{"compound": "UNI", "space_group": "P4/nmm, tetragonal", "method": "rVV10+SOC", "magnetic moment per formula unit [μB]": 1.71}
{"compound": "YLaIO6Cl", "space_group": "P2/c, monoclinic", "method": "r2SCAN", "net moment [μB/formula unit]": 0.00}